compound  space group  method  result
K3H(CO3)  No. 167  r2SCAN+rVV10  unit cell volume (hexagonal axes) 771.8 Å³; number of formula units Z 6
CsY2H7  Cmmm  SevenNet-l3i5 (machine-learned potential)  unit cell volume 334.8 Å³; number of atoms in the cell 20; volume per atom 16.74 Å³
CSiO4  No. 164  MACE-MPA-0 (machine-learned potential)  unit cell volume (Z = 2) 165.1 Å³; volume per atom 13.76 Å³
Rb3Bi  No. 194  DFT (PBE)  unit cell volume (Z = 2) 428.7 Å³
omega-FeCu2Al7  -  DFT (r2SCAN)  unit cell volume 575.2 Å³; number of formula units Z 4
Sn3Pt2S10  No. 12  SevenNet-0+D3(BJ) (machine-learned potential)  unit cell volume (30 atoms) 615.8 Å³; volume per atom 20.53 Å³
CsSr4Ge5  No. 63  DFT (PBE)  unit cell volume (40 atoms) 1274 Å³
GeSi4C4Sn  No. 156  DFT (PBEsol)  unit cell volume 130.1 Å³; number of atoms in the cell 10; volume per atom 13.01 Å³